Calculated properties

Calculations on ZnCoFe4O8 (R3m, rhombohedral) with r2SCAN+U yield a mean Bader charge (Zn) of 1.37 e, a mean Bader charge (Co) of 1.37 e, a mean Bader charge (Fe) of 1.89 e and a mean Bader charge (O) of -1.29 e.

With r2SCAN+rVV10, we obtain for RbNpBr6 (C2/m, monoclinic) a mean Bader charge (Rb) of 0.89 e, a mean Bader charge (Np) of 2.14 e and a mean Bader charge (Br) of -0.50 e.

With DFT (r2SCAN), we obtain for NbW8 (I4/mmm, tetragonal) a mean Bader charge (Nb) of 0.81 e and a mean Bader charge (W) of -0.10 e.

With DFT (r2SCAN), we obtain for CrFeRh14 (P4/mmm, tetragonal) a mean Bader charge (Cr) of 1.02 e, a mean Bader charge (Fe) of 0.77 e and a mean Bader charge (Rh) of -0.13 e.